Calculated properties

triclinic WTe$_{2}$S$_{2}$O$_{15}$ [P$\bar{1}$]
functional: r²SCAN+D4
magnetic moment: 0.00 μB/formula unit

tetragonal Cr$_{3}$Al$_{4}$ [I4/mmm]
functional: AM05
remark: other calculations of this phase find no net moment
magnetic moment: 1.89 μB/formula unit

monoclinic CaVSi$_{2}$O$_{6}$ [C2/c]
functional: r²SCAN+U
magnetic moment: 0.00 μB/formula unit

tetragonal Ba$_{2}$Ir$_{9}$Al$_{9}$ [P4/nmm]
functional: r²SCAN+rVV10
remark: the magnetic order is undecided
magnetic moment: 0.01 μB/formula unit

NaSr2GdTe4 [Cmmm]
functional: DFT (r2SCAN)
magnetic moment: 0.00 μB/formula unit

PtNi2 [Immm]
functional: vdW-DF-C09
magnetic moment: 1.64 μB/formula unit

cubic MnSnF$_{6}$ [Fm$\bar{3}$m]
functional: hybrid DFT (HSE06)
remark: not the ground state
magnetic moment: 5.00 μB/formula unit

tetragonal Cs$_{2}$PdCl$_{5}$ [P4/mmm]
functional: r²SCAN+rVV10
magnetic moment: 0.00 μB/formula unit

monoclinic VPb$_{2}$I$_{6}$ [C2/m]
functional: HSE12s
remark: another spin order may be lower
magnetic moment: 3.00 μB/formula unit

monoclinic Li$_{2}$CeBr$_{4}$Cl$_{2}$ [C2/m]
functional: r²SCAN+rVV10
magnetic moment: 0.00 μB/formula unit

Cr2PdPt9 [P4/mmm]
functional: DFT (r2SCAN)
magnetic moment: 0.00 μB/formula unit

L12 FePt$_{3}$
functional: DFT (r2SCAN)
remark: in its own antiferromagnetic order
magnetic moment: 0.00 μB/formula unit

KTaO3 [Fd-3m]
functional: DFT (r2SCAN)
magnetic moment: 0.00 μB/formula unit

monoclinic Fe$_{2}$ZrO$_{5}$ [C2/c]
functional: DFT (r2SCAN)
magnetic moment: 0.00 μB/formula unit

Nb2VN3 [I4/mmm]
functional: DFT-PBEsol
remark: another spin order may be lower
magnetic moment: 0.68 μB/formula unit

NiAs2S4 [Pnma]
functional: r²SCAN+rVV10
magnetic moment: 0.00 μB/formula unit